formula & space group & method & remark & result \\
\hline
Li$_2$Ca$_3$Zn$_2$P$_4$ & P$\bar{3}$m1, trigonal & r2SCAN+rVV10 & - & net magnetic moment 0.00 μB/formula unit \\
Ag$_3$In$_2$(AsO$_4$)$_3$ & R$\bar{3}$c, rhombohedral & HSE06 & - & net moment 0.00 μB per formula unit \\
Tl2SnAs2S6 & P-3 & rev-vdW-DF2 & - & total spin moment per formula unit 0.00 μB \\
chromic anhydride & Ama2, orthorhombic & r2SCAN+rVV10 & - & net moment 0.00 μB/formula unit \\
La$_3$MgAlS$_7$ & P6$_3$, hexagonal & r²SCAN & - & magnetic moment 0.00 μB/formula unit \\
HfZr$_3$Sn$_4$O$_{12}$ & Pc, monoclinic & r²SCAN & - & net magnetic moment per formula unit 0.00 μB \\
caesium azide & C2/m, monoclinic & r2SCAN+rVV10 & - & net magnetic moment 0.00 μB/formula unit \\
Li$_2$TlCa$_4$InO$_8$ & I4mm, tetragonal & r2SCAN+rVV10 & - & magnetic moment 0.00 μB per formula unit \\
Na$_4$TiCrO$_6$ & C2/c, monoclinic & PBE+U & another spin order may be lower & magnetic moment 2.00 μB per formula unit \\
diarsenic tritelluride & Pnn2, orthorhombic & r2SCAN+rVV10 & - & total spin moment 0.00 μB per formula unit \\
YCu$_4$Al$_2$ & Cmmm, orthorhombic & r²SCAN & - & net magnetic moment 0.00 μB per formula unit \\
TbCu4Ag & F-43m & r²SCAN & 4f moments left out & net moment per formula unit 0.00 μB \\